tetragonal Mg$_2$PtZn [P4/mmm]; DFT (PBEsol); cell volume V: 63.94 Å³; number of formula units Z: 1
α-quartz SiO$_2$; r2SCAN+rVV10; unit-cell volume: 110.4 Å³; number of formula units Z: 3
orthorhombic Sc$_3$SeS$_2$ [Cmcm]; DFT (PBEsol); unit cell volume (24 atoms): 436.4 Å³; volume per atom: 18.18 Å³
Sc2AuIn8 [P4/mmm]; DFT (PBEsol); volume of the conventional unit cell: 248.0 Å³; number of formula units Z: 1; volume per atom: 22.55 Å³
orthorhombic MgSnZn$_2$O$_4$ [Pmm2]; DFT (PBEsol); volume of the conventional unit cell (Z = 1): 110.4 Å³
monoclinic Sr$_2$LaYO$_8$ [Cm]; HSE06 hybrid DFT; volume of the unit cell: 384.7 Å³; number of formula units Z: 2
scheelite-type CaZnF$_4$; r2SCAN meta-GGA; unit cell volume: 303.6 Å³; number of atoms in the cell: 24
trigonal LiMnIrO$_6$ [P312]; DFT (PBEsol) (remark: doubtful); unit cell volume: 94.80 Å³; number of formula units Z: 1
C15 ZrV$_2$ [Fd$\bar{3}$m]; r2SCAN meta-GGA; cell volume V (24 atoms): 398.8 Å³
GaF3 [R-3c]; r2SCAN+rVV10; unit cell volume (hexagonal axes, Z = 6): 267.1 Å³; volume per atom: 11.13 Å³
Ge4Se3S [R3m]; r2SCAN+rVV10; unit-cell volume (hexagonal axes, 24 atoms): 535.9 Å³
trigonal InBN$_2$ [P3m1]; rev-vdW-DF2; unit cell volume: 79.67 Å³; number of atoms in the cell: 8